DFT results

amorphous Ga0.7P0.3O1.8 on Si / dielectric-dependent PBE0 (remark: a learned potential made the glass; this method failed its lab check) / calculated band gap of the dielectric 6.659 eV
amorphous Al0.5Y0.5O1.09N0.27 on top of 4H-SiC / dielectric-dependent PBE0 (remark: a learned potential made the glass) / calculated band gap of the dielectric 4.891 eV